DFT results

According to r²SCAN+rVV10, Au3 Bi4 Gd3 (I-43d, #220) (evaluated at temperature T = 300 K) has a cubic forces at classical thermal displacements percent of harmonic of 20, a four phonon percent of heat carrying phonons scattering of 5 and a tunnelling percent of conductivity of 11.
According to DFT (r2SCAN), GaO (Imm2) (at 600 K) has a cubic forces at classical thermal displacements percent of harmonic of 24, a four phonon percent of heat carrying phonons scattering of 17 and a tunnelling percent of conductivity of 1.